1. tetragonal Cs2CaMgAs2 (P-4m2, No. 115): PET-OMat-S (machine-learned potential) volume of the conventional unit cell (Z = 1) 208.7 Å³
2. tetragonal Nb5Mo (P4/mmm, No. 123): r2SCAN volume of the conventional unit cell (Z = 1) 105.3 Å³
3. triclinic Be2(BO3)(OH)·H2O (P1, No. 1): r2SCAN volume of the conventional unit cell (Z = 1) 90.20 Å³
4. Sn3Se4 (R-3m): r2SCAN volume of the conventional unit cell (hexagonal axes) 572.5 Å³, number of formula units Z 3
5. cubic MgPt (P213, No. 198): r2SCAN volume of the conventional unit cell 128.2 Å³, number of formula units Z 4
6. Cu5SnSb (P4/mmm): LDA volume of the conventional unit cell 104.3 Å³, number of atoms in the cell 7, volume per atom 14.91 Å³
7. orthorhombic CuZn3Ga (Cmcm, No. 63): r2SCAN volume of the conventional unit cell 285.6 Å³, number of formula units Z 4, volume per atom 14.28 Å³
8. rhombohedral LaZnPN (R3m, No. 160): PBEsol volume of the conventional unit cell (hexagonal axes) 229.4 Å³, number of formula units Z 3
9. Ta2Te3 (C2/m): rev-vdW-DF2 volume of the conventional unit cell 524.4 Å³, number of formula units Z 4
10. tetragonal BaBe2P2 (I4/mmm, No. 139): r2SCAN volume of the conventional unit cell (10 atoms) 180.9 Å³
11. monoclinic Sr2Mo3O8 (C2/m, No. 12): TPSS volume of the conventional unit cell (26 atoms) 350.4 Å³
12. cubic CuMnO3 (Im-3, No. 204): r2SCAN volume of the conventional unit cell (40 atoms) 382.0 Å³, volume per atom 9.550 Å³
13. tetragonal LaAu2ZnAl (I-4m2, No. 119): PET-OMat-S (machine-learned potential) volume of the conventional unit cell (Z = 2) 213.4 Å³
14. monoclinic Ca2PbSnO6 (P21/c, No. 14): r2SCAN volume of the conventional unit cell 260.3 Å³, number of atoms in the cell 20
15. Cu2HgTe2 (Pmmn): HSE06 volume of the conventional unit cell 223.2 Å³, number of atoms in the cell 10, volume per atom 22.32 Å³
16. hexagonal RbScSiO4 (P63, No. 173): MACE-MPA-0 (machine-learned potential) volume of the conventional unit cell (14 atoms) 254.5 Å³
17. monoclinic TaCoRh (C2/m, No. 12): r2SCAN volume of the conventional unit cell (12 atoms) 165.0 Å³, volume per atom 13.75 Å³
18. hexagonal PdCd2Ga (P63/mmc, No. 194): r2SCAN volume of the conventional unit cell (Z = 2) 147.8 Å³, volume per atom 18.47 Å³
19. trigonal Sc3Au2Cu (P-3m1, No. 164): PBEsol volume of the conventional unit cell (12 atoms) 218.5 Å³
20. hexagonal ordered Hf0.5Zr0.5 (P-6m2, No. 187): PBEsol volume of the conventional unit cell (2 atoms) 44.02 Å³, volume per atom 22.01 Å³
21. trigonal V2Mn3Ga (P-3m1, No. 164): r2SCAN volume of the conventional unit cell (Z = 1) 81.12 Å³
22. tetragonal aluminum orthoniobate (P-421m, No. 113): CHGNet 0.3.0 (machine-learned potential) volume of the conventional unit cell 133.3 Å³, number of formula units Z 2
23. orthorhombic LaCo2Sb2 (Fmmm, No. 69): HSE12s (remark: doubtful: it relaxed to a cell whose proportions differ from the given one's by over 8%) volume of the conventional unit cell (20 atoms) 463.6 Å³
24. tetragonal Mg3BeN2O (P4/mmm, No. 123): AM05 volume of the conventional unit cell 71.69 Å³, number of formula units Z 1